DFT results

At the r2SCAN+rVV10 level, Si₀.₃₈C₀.₃₈H₀.₂₄ glass (mass density 1.773 g cm⁻³) (remark: a learned potential made the glass; this method failed its lab check; its conductivities tend to be low) shows a 100 K thermal conductivity by the Allen-Feldman (AF) method of 0.281 W m⁻¹ K⁻¹, a 150 K thermal conductivity by the Allen-Feldman (AF) method of 0.414 W m⁻¹ K⁻¹, a 200 K thermal conductivity by the Allen-Feldman (AF) method of 0.508 W m⁻¹ K⁻¹, a 250 K thermal conductivity by the Allen-Feldman (AF) method of 0.575 W m⁻¹ K⁻¹, a 400 K thermal conductivity by the Allen-Feldman (AF) method of 0.685 W m⁻¹ K⁻¹ and a 500 K thermal conductivity by the Allen-Feldman (AF) method of 0.721 W m⁻¹ K⁻¹.
According to r2SCAN+rVV10, amorphous La53Hf23Zr17Si7 oxide (remark: a learned potential made the glass; this method failed its lab check; its conductivities tend to be low) has a 600 K thermal conductivity by the Allen-Feldman (AF) method of 0.819 W m⁻¹ K⁻¹.
According to r2SCAN+rVV10, Te₄₇S₃₃P₁₅Ge₅ glass (remark: a learned potential made the glass; the alloy has partly unmixed; this method failed its lab check; its conductivities tend to be low) has a 100 K thermal conductivity by the Allen-Feldman (AF) method of 0.123 W m⁻¹ K⁻¹, a 150 K thermal conductivity by the Allen-Feldman (AF) method of 0.130 W m⁻¹ K⁻¹, a 200 K thermal conductivity by the Allen-Feldman (AF) method of 0.133 W m⁻¹ K⁻¹, a 250 K thermal conductivity by the Allen-Feldman (AF) method of 0.134 W m⁻¹ K⁻¹, a 400 K thermal conductivity by the Allen-Feldman (AF) method of 0.136 W m⁻¹ K⁻¹ and a 500 K thermal conductivity by the Allen-Feldman (AF) method of 0.136 W m⁻¹ K⁻¹.
At the r2SCAN+rVV10 level, La₂O₃-Ta₂O₅-HfO₂-Bi₂O₃ glass (molar ratio 42.7:16.2:29.1:12) (remark: a learned potential made the glass; this method failed its lab check; its conductivities tend to be low) shows a 100 K thermal conductivity by the Allen-Feldman (AF) method of 0.375 W m⁻¹ K⁻¹, a 150 K thermal conductivity by the Allen-Feldman (AF) method of 0.498 W m⁻¹ K⁻¹, a 200 K thermal conductivity by the Allen-Feldman (AF) method of 0.585 W m⁻¹ K⁻¹, a 250 K thermal conductivity by the Allen-Feldman (AF) method of 0.645 W m⁻¹ K⁻¹, a 400 K thermal conductivity by the Allen-Feldman (AF) method of 0.736 W m⁻¹ K⁻¹ and a 500 K thermal conductivity by the Allen-Feldman (AF) method of 0.763 W m⁻¹ K⁻¹.
At the r2SCAN+rVV10 level, amorphous Si65Na35 oxide (remark: a learned potential made the glass; this method failed its lab check; its conductivities tend to be low) shows a 600 K thermal conductivity by the Allen-Feldman (AF) method of 0.948 W m⁻¹ K⁻¹.
According to r2SCAN+rVV10, Se₃₃Ga₃₀Ge₂₅Te₁₂ glass (remark: a learned potential made the glass; this method failed its lab check; its conductivities tend to be low) has a 600 K thermal conductivity by the Allen-Feldman (AF) method of 0.229 W m⁻¹ K⁻¹.
According to r2SCAN+rVV10, amorphous Ti51Ta24Te25 oxide (remark: a learned potential made the glass; this method failed its lab check; its conductivities tend to be low) has a 600 K thermal conductivity by the Allen-Feldman (AF) method of 0.962 W m⁻¹ K⁻¹.
At the r2SCAN+rVV10 level, ZrO₂-HfO₂-TiO₂ glass (molar ratio 54:27:19) (remark: a learned potential made the glass; this method failed its lab check; its conductivities tend to be low) shows a 100 K thermal conductivity by the Allen-Feldman (AF) method of 0.443 W m⁻¹ K⁻¹, a 150 K thermal conductivity by the Allen-Feldman (AF) method of 0.640 W m⁻¹ K⁻¹, a 200 K thermal conductivity by the Allen-Feldman (AF) method of 0.786 W m⁻¹ K⁻¹, a 250 K thermal conductivity by the Allen-Feldman (AF) method of 0.891 W m⁻¹ K⁻¹, a 400 K thermal conductivity by the Allen-Feldman (AF) method of 1.06 W m⁻¹ K⁻¹ and a 500 K thermal conductivity by the Allen-Feldman (AF) method of 1.11 W m⁻¹ K⁻¹.
According to r2SCAN+rVV10, Se₄₇Ge₃₁Sb₂₂ glass (remark: a learned potential made the glass; this method failed its lab check; its conductivities tend to be low) has a 100 K thermal conductivity by the Allen-Feldman (AF) method of 0.157 W m⁻¹ K⁻¹, a 150 K thermal conductivity by the Allen-Feldman (AF) method of 0.167 W m⁻¹ K⁻¹, a 200 K thermal conductivity by the Allen-Feldman (AF) method of 0.170 W m⁻¹ K⁻¹, a 250 K thermal conductivity by the Allen-Feldman (AF) method of 0.172 W m⁻¹ K⁻¹, a 400 K thermal conductivity by the Allen-Feldman (AF) method of 0.174 W m⁻¹ K⁻¹ and a 500 K thermal conductivity by the Allen-Feldman (AF) method of 0.175 W m⁻¹ K⁻¹.
At the r2SCAN+rVV10 level, Se₈₇Te₈Sb₅ glass (remark: a learned potential made the glass; this method failed its lab check; its conductivities tend to be low) shows a 600 K thermal conductivity by the Allen-Feldman (AF) method of 0.134 W m⁻¹ K⁻¹.
At the r2SCAN+rVV10 level, HfO₂-ZrO₂-Lu₂O₃-Al₂O₃ glass (molar ratio 78:12.1:5.5:4.4) (remark: a learned potential made the glass; this method failed its lab check; its conductivities tend to be low) shows a 100 K thermal conductivity by the Allen-Feldman (AF) method of 0.400 W m⁻¹ K⁻¹, a 150 K thermal conductivity by the Allen-Feldman (AF) method of 0.552 W m⁻¹ K⁻¹, a 200 K thermal conductivity by the Allen-Feldman (AF) method of 0.669 W m⁻¹ K⁻¹, a 250 K thermal conductivity by the Allen-Feldman (AF) method of 0.754 W m⁻¹ K⁻¹, a 400 K thermal conductivity by the Allen-Feldman (AF) method of 0.894 W m⁻¹ K⁻¹ and a 500 K thermal conductivity by the Allen-Feldman (AF) method of 0.937 W m⁻¹ K⁻¹.
According to r2SCAN+rVV10, In₂O₃-SnO₂-Ga₂O₃-WO₃ glass (molar ratio 29.3:32.9:13.6:24.3) (remark: a learned potential made the glass; this method failed its lab check; its conductivities tend to be low) has a 600 K thermal conductivity by the Allen-Feldman (AF) method of 0.811 W m⁻¹ K⁻¹.